Computed values

With r2SCAN+rVV10 with HSE06 band edges, we obtain for Sr_{Ag} in tetragonal CsAgO in I4/mmm, no. 139 (in the growth that favours it most) a formation energy at the VBM for charge state +1 of 1.15 eV, a formation energy at the VBM for charge state 0 of 3.36 eV and a formation energy at the VBM for charge state -1 of 6.67 eV.
With r2SCAN+rVV10, we obtain for rhombohedral Rb4NaNp3Se8 in R-3m, no. 166 a net μ_spin (SOC) of 9.62 μB per formula unit.
With DFT-PBEsol, we obtain for tetragonal LiY2Cu2 in P4/mbm, no. 127 (remark: doubtful) a D(E) averaged from about 0.2 eV below to about 0.2 eV above EF of 0.824 states/eV per atom.
Calculations on tetragonal Y2PdPt9 in P4/mmm, no. 123 with DFT (r2SCAN) yield a color coordinate L* of 80, an a* (CIELAB colour) of -3, a CIELAB b* of -1 and a C* (CIELAB color) of 3.